an AlSi₃ gate electrode on a-ZrO₂ was studied in r²SCAN with HSE06 band edges (remark: a learned potential made the glass; doubtful), where its hole barrier equals 4.196 eV.

Within r²SCAN+rVV10 with HSE06 band edges, 1L bismuth oxychloride contacted by scandium(0001) (remark: the sheet didn't stay whole; this method failed a lab check: a barrier's change between two contacts, against spectra) is found to have a hole barrier of 3.35 eV.

an iridium monosilicide gate electrode on a-Al₂O₃ was studied in r²SCAN with HSE06 band edges (remark: a learned potential made the glass; doubtful), where its hole barrier equals 3.978 eV.

Within r²SCAN with HSE06 band edges, a crystalline TaTi gate electrode on a-Al₂O₃, interfacial oxygen 4.5 nm⁻² (remark: a learned potential made the glass; doubtful) is found to have a hole barrier of 4.389 eV.

Within r²SCAN with HSE06 band edges, AgBa on amorphous Al2O3 (remark: a learned potential made the glass; doubtful) is found to have a hole barrier of 5.15 eV.

Within r²SCAN with HSE06 band edges, a Pb₃Ta gate electrode on a-Al₂O₃ (remark: a learned potential made the glass; doubtful) is found to have a hole barrier of 4.175 eV.

a Ti₃Ca gate electrode on a-Al₂O₃ was studied in r²SCAN with HSE06 band edges (remark: a learned potential made the glass; doubtful), where its hole barrier equals 5.033 eV.

a Pt₃Fe gate electrode on a-SiO₂ was studied in r²SCAN with HSE06 band edges (remark: a learned potential made the glass; doubtful), where its hole barrier equals 4.123 eV.

zirconium monogermanide (010) [Pnma] deposited on bismuth selenide (0001) [R3̄m] was studied in r²SCAN+rVV10 with HSE06 band edges (remark: this method failed a lab check: a barrier's change between two metals on one substrate), where its hole barrier equals 0.843 eV.

a CaRe gate electrode on a-Al₂O₃ was studied in r²SCAN with HSE06 band edges (remark: a learned potential made the glass; doubtful), where its hole barrier equals 5.102 eV.

Within r²SCAN with HSE06 band edges, In on β-Ga2O3(100) (remark: this method failed its lab check) is found to have a hole barrier of 3.63 eV.

a crystalline Mo₃TiC₄ gate electrode on a-Al₂O₃ was studied in r²SCAN with HSE06 band edges (remark: a learned potential made the glass; doubtful), where its hole barrier equals 3.895 eV.

a crystalline Mo₃ZrN₄ gate electrode on a-ZrO₂, interfacial oxygen 4.5 nm⁻² was studied in r²SCAN with HSE06 band edges (remark: a learned potential made the glass; doubtful), where its hole barrier equals 3.058 eV.

a crystalline Mo₃NbN₄ gate electrode on a-Al₂O₃, interfacial oxygen 7 nm⁻² was studied in r²SCAN with HSE06 band edges (remark: a learned potential made the glass; doubtful), where its hole barrier equals 3.863 eV.

a crystalline MoZrN₂ gate electrode on a-Al₂O₃, interfacial oxygen 7 nm⁻² was studied in r²SCAN with HSE06 band edges (remark: a learned potential made the glass; doubtful), where its hole barrier equals 2.909 eV.

Within r²SCAN with HSE06 band edges, a Ru₃Mo gate electrode on a-SiO₂ (remark: a learned potential made the glass; doubtful) is found to have a hole barrier of 4.819 eV.

a crystalline Hf₃Ti gate electrode on a-ZrO₂ was studied in r²SCAN with HSE06 band edges (remark: a learned potential made the glass; doubtful), where its hole barrier equals 4.298 eV.

a CrPt gate electrode on a-SiO₂ was studied in r²SCAN with HSE06 band edges (remark: a learned potential made the glass; doubtful), where its hole barrier equals 4.762 eV.

Within r²SCAN with HSE06 band edges, Sc on amorphous HfO2 (remark: a learned potential made the glass; doubtful) is found to have a hole barrier of 4.49 eV.

1L bismuth oxybromide contacted by titanium(0001) was studied in r²SCAN+rVV10 with HSE06 band edges (remark: the sheet didn't stay whole; this method failed a lab check: a barrier's change between two contacts, against spectra), where its hole barrier equals 2.91 eV.

manganese antimonide (101̄1) [P6₃/mmc] deposited on barium hydride (001) [Pnma] was studied in r²SCAN+rVV10 with HSE06 band edges (remark: this method failed a lab check: a barrier's change between two metals on one substrate), where its hole barrier equals 3.15 eV.

Within r²SCAN with HSE06 band edges, a W₃Sc gate electrode on a-SiO₂ (remark: a learned potential made the glass; doubtful) is found to have a hole barrier of 5.738 eV.